[r2SCAN+rVV10] LaAlBi2 (P6/mmm): average volume per atom = 29.6 A^3/atom
[DFT (PBEsol)] NiIrFeV (Pmmm), -1% equibiaxial strain in (001) (remark: doubtful): average volume per atom = 11.8 A^3/atom
[r2SCAN meta-GGA] HgYTlF₆ (P312): average volume per atom = 19.8 A^3/atom
[r2SCAN meta-GGA] Al₄Au₃Ca₂Ge₂ (Cmmm): average volume per atom = 20.1 A^3/atom
[r2SCAN+U] Ni₁₃Zn₃O₁₆ (Pm3̄n): average volume per atom = 9.2 A^3/atom
[r2SCAN+rVV10] ZnMnAl4Se8 (P-4): average volume per atom = 24.2 A^3/atom
[r2SCAN+rVV10] AgBrCl (Cm): average volume per atom = 25.5 A^3/atom
[DFT (PBEsol)] Zn₂PdLa (R3m): average volume per atom = 20.5 A^3/atom
[r2SCAN meta-GGA] LiNi₈ (I4/mmm): average volume per atom = 10.6 A^3/atom
[MACE-MPA-0 (machine-learned potential)] VTiMnO₄ (Cm): average volume per atom = 11.4 A^3/atom
[r2SCAN meta-GGA] BeZnSn2As4 (I-4): average volume per atom = 23.7 A^3/atom
[r2SCAN+rVV10] Zn₂AgZr₃ (P4/mmm): average volume per atom = 18.7 A^3/atom
[r2SCAN meta-GGA] In₂Rh₄LaCa (P6̄m2): average volume per atom = 20.5 A^3/atom
[r2SCAN meta-GGA] V₂Hf₂CN₃ (Cmmm): average volume per atom = 10.5 A^3/atom
[r2SCAN meta-GGA] Zn₂MgSSe₂ (P3m1): average volume per atom = 18.4 A^3/atom
[r2SCAN+rVV10] LiSn2BrCl4 (C2/m): average volume per atom = 24.3 A^3/atom